Simulation summary

- TaCu$_3$Te$_2$Se$_2$ [Cmm2, orthorhombic]: HSE06 calculated minimum vertical gap between the valence and conduction bands 2.56 eV, calculated E$_g$ (with SOC) 1.88 eV, calculated density 6.37 g/cm3, decomposition energy (negative if stable) 1 meV/atom
- alpha-InCl [P2$_1$3, cubic]: HSE06 calculated minimum vertical gap between the valence and conduction bands 2.92 eV
- C$_4$H$_3$ClO$_4$ [P2$_1$/c, monoclinic]: HSE06 calculated minimum vertical gap between the valence and conduction bands 4.92 eV, calculated E$_g$ (with SOC) 4.82 eV
- ordered Mg$_{0.5}$Zn$_{0.5}$Se [Pmn2$_1$, orthorhombic]: GW (G0W0 from r²SCAN) calculated minimum vertical gap between the valence and conduction bands 3.54 eV, Z(VBM) 0.79, Z$_{CBM}$ 0.82, calculated E$_g$ (with SOC) 3.43 eV, calculated minimum direct band gap with spin-orbit coupling 3.43 eV
- YSmNBr$_3$ [C2/m, monoclinic]: HSE06 (remark: 4f levels left out) calculated minimum vertical gap between the valence and conduction bands 3.33 eV
- BaLiB$_9$O$_{15}$ [R$\bar{3}$c, rhombohedral], r2SCAN-optimized structure: CAM-B3LYP calculated minimum vertical gap between the valence and conduction bands 10.45 eV
- LaPaO4 [R-3m]: HSE06 calculated minimum vertical gap between the valence and conduction bands 5.27 eV, calculated E$_g$ (with SOC) 4.90 eV, calculated density 8.60 g/cm3, decomposition energy (negative if stable) -129 meV/atom
- GaAg$_2$AsSe$_4$ [I$\bar{4}$, tetragonal]: HSE06 calculated minimum vertical gap between the valence and conduction bands 1.71 eV, calculated E$_g$ (with SOC) 1.39 eV
- Sm2SeO6 [P21/c]: r2SCAN (remark: 4f levels left out) calculated minimum vertical gap between the valence and conduction bands 3.77 eV
- Cr$_2$Ba$_3$Se$_6$ [R$\bar{3}$c, rhombohedral]: HSE06 calculated minimum vertical gap between the valence and conduction bands 1.68 eV
- Bi$_2$AcLi$_2$K [P$\bar{3}$m1, trigonal]: HSE06 calculated minimum vertical gap between the valence and conduction bands 1.39 eV, calculated E$_g$ (with SOC) 0.43 eV, calculated minimum direct band gap with spin-orbit coupling 0.76 eV
- MnGaVO4(AsO4) [P1]: HSE06 calculated minimum vertical gap between the valence and conduction bands 3.71 eV, calculated density 3.15 g/cm3, decomposition energy (negative if stable) 37 meV/atom
- CsYP₂Se₄S₃ [C2, #5]: HSE06 calculated minimum vertical gap between the valence and conduction bands 2.50 eV, calculated E$_g$ (with SOC) 2.49 eV
- SnHgK$_2$Po$_4$ [I$\bar{4}$2m, tetragonal]: HSE06 calculated minimum vertical gap between the valence and conduction bands 0.79 eV, calculated E$_g$ (with SOC) 0.00 eV
- beta-TiBr$_3$: r²SCAN+U+rVV10 calculated minimum vertical gap between the valence and conduction bands 1.54 eV
- PaTl$_5$S$_5$ [C2/m, monoclinic]: HSE06 calculated minimum vertical gap between the valence and conduction bands 2.12 eV, calculated E$_g$ (with SOC) 1.73 eV, calculated minimum direct band gap with spin-orbit coupling 2.01 eV
- N$_2$H$_8$PbBiTe$_2$F$_3$ [R3m, rhombohedral]: HSE06 calculated minimum vertical gap between the valence and conduction bands 2.06 eV
- Sn$_3$HgCs$_2$Se$_8$ [P2$_1$2$_1$2$_1$, orthorhombic], based on the r²SCAN-rVV10 crystal structure: HSE06 with spin-orbit coupling calculated minimum vertical gap between the valence and conduction bands 1.79 eV; vs measured: band gap = 1.96 eV (orthorhombic)
- SrHTe [R3m, rhombohedral]: HSE06 calculated minimum vertical gap between the valence and conduction bands 3.53 eV, calculated E$_g$ (with SOC) 2.80 eV, calculated minimum direct band gap with spin-orbit coupling 3.32 eV
- AuRbI$_3$ [C2/m, monoclinic], based on the r²SCAN-rVV10 crystal structure: G0W0 from HSE06 calculated minimum vertical gap between the valence and conduction bands 1.29 eV
- CrDyTeO$_6$ [P$\bar{3}$1c, trigonal]: HSE06 (remark: 4f levels left out) calculated minimum vertical gap between the valence and conduction bands 4.66 eV, calculated E$_g$ (with SOC) 4.48 eV
- Li$_2$TeO$_3$ [C2/c, monoclinic]: HSE06 calculated minimum vertical gap between the valence and conduction bands 4.92 eV, calculated E$_g$ (with SOC) 4.75 eV, calculated minimum direct band gap with spin-orbit coupling 4.92 eV
- Ga$_2$Mg$_2$Se$_5$ [P$\bar{3}$m1, trigonal]: HSE06 calculated minimum vertical gap between the valence and conduction bands 1.38 eV
- Sr2LaSbO6 [R-3]: HSE06 calculated minimum vertical gap between the valence and conduction bands 5.88 eV, calculated E$_g$ (with SOC) 5.55 eV, calculated minimum direct band gap with spin-orbit coupling 5.89 eV
- huntite-type GdFe$_3$B$_4$O$_{12}$: HSE06 calculated minimum vertical gap between the valence and conduction bands 3.77 eV
- VTl$_2$RbCl$_6$ [R$\bar{3}$, rhombohedral]: HSE06 calculated minimum vertical gap between the valence and conduction bands 2.89 eV, calculated E$_g$ (with SOC) 2.80 eV
- FeMg$_4$O$_5$ [P$\bar{1}$, triclinic]: HSE06 calculated minimum vertical gap between the valence and conduction bands 2.86 eV
- IrK$_2$Cs$_3$O$_6$ [C2/m, monoclinic]: HSE06 calculated minimum vertical gap between the valence and conduction bands 0.97 eV
- Fr2PoBr2Cl4 [I4/mmm]: r²SCAN+rVV10 calculated minimum vertical gap between the valence and conduction bands 3.43 eV, calculated E$_g$ (with SOC) 2.16 eV, calculated minimum direct band gap with spin-orbit coupling 2.49 eV
- PtBe$_2$S$_3$ [P$\bar{4}$m2, tetragonal]: HSE06 calculated minimum vertical gap between the valence and conduction bands 2.07 eV, calculated E$_g$ (with SOC) 1.94 eV, calculated density 5.44 g/cm3, decomposition energy (negative if stable) 7 meV/atom
- MgPtTeO6 [P42nm]: HSE06 calculated minimum vertical gap between the valence and conduction bands 2.36 eV, calculated E$_g$ (with SOC) 2.44 eV, calculated minimum direct band gap with spin-orbit coupling 2.44 eV
- CuAu-I Ga$_{0.5}$Al$_{0.5}$As: r2SCAN calculated minimum vertical gap between the valence and conduction bands 1.55 eV